Compound	Case	Functional	Remark	Standard deviation over sites of the transition level above valence band (+2/+1) [eV]	Standard deviation over sites of the transition level above valence band (+1/0) [eV]	Standard deviation over sites of the transition level above valence band (+2/0) [eV]
Se50As30Ge20 glass	holes trapped by the film itself	HSE06 hybrid DFT	this method missed its lab check; a learned potential made the glass	0.17	0.11	0.06